Computed values

Crystal, Space group, Method, Result
orthorhombic HgIBr, Pca2₁, r2SCAN+D4, unit cell volume 439.9 Å³; number of formula units Z 4
Ti4Ni2In5, P2/m, r2SCAN meta-GGA, unit cell volume (11 atoms) 198.2 Å³
Cs3AuI2, I4/mmm, r2SCAN-L, unit cell volume (12 atoms) 663.8 Å³
hexagonal KAlSi, P6₃/mmc, vdW-DF, unit cell volume 177.3 Å³; number of atoms in the cell 6; volume per atom 29.56 Å³
rhombohedral Sc₂MgPd₄Al, R3̄m, r2SCAN meta-GGA, unit cell volume (hexagonal axes) 393.4 Å³; number of formula units Z 3
wurtzstannite Cu₂CdGeS₄, -, optB88-vdW, unit cell volume (16 atoms) 325.6 Å³
Mg2Cd2TeSe3, C2, r2SCAN+rVV10, unit cell volume 459.4 Å³; number of formula units Z 2
orthorhombic Rb₂Au₂SeS₃, Amm2, DFT-LDA, unit cell volume 405.8 Å³; number of formula units Z 2
BaPbAl4Se4Te4, C222, vdW-DF-C09, unit cell volume (Z = 2) 847.9 Å³; volume per atom 30.28 Å³
Sr2TiSnO6, I4/m, r2SCAN meta-GGA, unit cell volume (20 atoms) 251.5 Å³
ZnLaSn, I4/mmm, DFT (PBEsol), unit cell volume (12 atoms) 304.3 Å³
monoclinic PtAl₃, P2₁/m, PET-MAD-S 1.6 (machine-learned potential), unit cell volume (Z = 2) 124.7 Å³; volume per atom 15.59 Å³